## hexagonal ScZnSi (P-6m2, no. 187)
r2SCAN+rVV10 results
ΔHf: -0.6 eV/atom

## orthorhombic HfCoAl (Pnma, no. 62)
r²SCAN results
ΔHf: -0.5 eV/atom

## tetragonal RbGaSe2 (I4/mcm, no. 140)
r²SCAN results
ΔHf: -1.1 eV/atom

## Li2ZnGeO4 (I-4)
HSE results
ΔHf: -1.9 eV/atom

## trigonal beryllium chloride (BeCl2) (P-3m1, no. 164)
vdW-DF3-opt2 results
ΔHf: -1.4 eV/atom
experiment: BeCl2 (phase not stated): formation enthalpy -490.4 kJ/mol (298.15 K)

## hexagonal lanthanum bromide
r²SCAN results
ΔHf: -2.3 eV/atom
experiment: formation enthalpy -208 kcal/mol (298 K)

## SnPbSi6 (R3m)
PBE+SOC results
remark: doubtful: it includes the strain energy of another functional's geometry
ΔHf: 0.2 eV/atom

## rhombohedral magnesium orthotellurate (Mg3TeO6) (R3, no. 146)
GGA-PBE results
ΔHf: -2.1 eV/atom